Compound  Symmetry  Method  Result
beta-K$_2$Hg$_3$Ge$_2$S$_8$  -  PBEsol  unit cell volume 774.1 Å³; number of formula units Z 2
CoPtZn6  Fmmm  r2SCAN  unit cell volume (Z = 4) 437.4 Å³
Ce2 Ni3 Si4 Zn1  P-4m2, tetragonal  r2SCAN  unit cell volume 157.5 Å³; number of formula units Z 1; volume per atom 15.75 Å³
Al2 Ga1 N6 Y3  P3m1, trigonal  LDA  unit cell volume (12 atoms) 166.8 Å³; volume per atom 13.90 Å³
La1 Nb3 O12 Sr3  R3, rhombohedral  r2SCAN  unit cell volume (hexagonal axes) 760.9 Å³; number of formula units Z 3
Gd2CuO4  I4/mmm  PBEsol  unit cell volume 175.4 Å³; number of formula units Z 2
Co1 Ge3 La1  I4mm, tetragonal  r2SCAN  unit cell volume 185.7 Å³; number of formula units Z 2; volume per atom 18.57 Å³
Al2NP  R-3m  PBE  unit cell volume (hexagonal axes, Z = 3) 145.3 Å³; volume per atom 12.11 Å³
Ba2SO5  C2  r2SCAN  unit cell volume (16 atoms) 292.1 Å³; volume per atom 18.26 Å³
Ga1 Na1 P1  C2/m, monoclinic  r2SCAN  unit cell volume (12 atoms) 256.1 Å³; volume per atom 21.34 Å³
AsS2  C2  rVV10  unit cell volume 567.9 Å³; number of formula units Z 8
Hf2 Ru3 Si3 W1  Amm2, orthorhombic  PBEsol  unit cell volume 265.5 Å³; number of atoms in the cell 18
Bi2 Ge2 Te5  R3m, rhombohedral  rev-vdW-DF2  unit cell volume (hexagonal axes) 859.6 Å³; number of atoms in the cell 27
Br1 O1 Ti1  Pmmn, orthorhombic  r2SCAN+D3(BJ)  unit cell volume 107.0 Å³; number of atoms in the cell 6
scheelite-type LiYMo$_2$O$_8$  I-4, tetragonal  r2SCAN+U  unit cell volume (Z = 2) 291.6 Å³
B3 Ir1 Ni4  I4/mcm, tetragonal  r2SCAN  unit cell volume (32 atoms) 292.5 Å³